DFT results

* C14H15NO2S (P-1): r²SCAN+rVV10 ratio of bulk modulus to shear modulus 2.31, compressional wave velocity 3.68 km s⁻¹, shear wave velocity 1.93 km s⁻¹, average acoustic velocity 2.16 km s⁻¹, Debye characteristic temperature 305 K, minimum lattice thermal conductivity 0.95 W m-1 K-1